Computed values

Fe<sub>3</sub>Li<sub>4</sub>NbO<sub>12</sub> [No. 3], neutral Li vacancy (site 4 of 4), 40-atom cell by PBEsol+DMFT (remark: not the ground state) → largest screened d-shell local moment in the paramagnetic phase 2.826 Bohr magnetons, maximum instantaneous local moment of a d shell 3.092 Bohr magnetons
Fm-3m Pb(110) on C2/m AlNbO4(001) by r2SCAN+rVV10 (remark: this method failed a lab check: work of separation) → work of separation per unit area 0.336 J m-2
Bi<sub>4</sub>Mg<sub>5</sub>Sr [No. 164], positive charge carriers (holes) by r2SCAN + spin-orbit coupling (remark: The undoped crystal's own electrons and holes change the coefficient by 10 μV/K or more up to 10¹⁹ per cm³ at 300 K, up to 10²⁰ at 600 K and up to 10²⁰ at 900 K, and the second set's often at heavier doping and lower temperature too. Those values, of which some even have their sign reversed, hang on the gap, and on giving electrons and holes the same relaxation time. r2SCAN usually makes a gap too narrow. HSE06 gives these bands no gap) → maximum power factor divided by relaxation time at room temperature 3.4 ×10¹⁰ W/(m K² s), maximum power factor divided by relaxation time at 600 K 9.3 ×10¹⁰ W/(m K² s), maximum power factor divided by relaxation time at 900 K 14 ×10¹⁰ W/(m K² s)
O<sub>12</sub>WY<sub>6</sub> [No. 148], at 600 K by r2SCAN → 50% thermal conductivity accumulation frequency 62 cm-1, 90% thermal conductivity accumulation frequency 208 cm-1
Cd<sub>3</sub>Mg<sub>3</sub>SSe<sub>5</sub> [No. 8] by SevenNet-0 (machine-learned potential) → formation energy -0.95 eV per atom
As<sub>4</sub>CdSn<sub>2</sub>Zn [No. 82] by r2SCAN+rVV10 → ab-plane hole mass 0.42 mₑ, m*<sub>h</sub>,∥c 0.40 mₑ
MgN<sub>2</sub>Zr [No. 141], N self-interstitial by r2SCAN with HSE06 band edges (remark: further charges may be stable) → no. of unpaired e⁻ (charge +3) 0.00, no. of unpaired e⁻ (charge +2) 1, no. of unpaired e⁻ (charge 0) 1, no. of unpaired e⁻ (charge -1) 0.00
Mg2PtPd3 [Cmmm], +0.75% biaxial strain in the (001) plane by HSE06 → DOS within ~0.2 eV of E<sub>F</sub> 0.283 states/eV per atom, energy relative to the unstrained structure 0.276 meV atom⁻¹, average in-plane stress (tensile positive) 0.520 GPa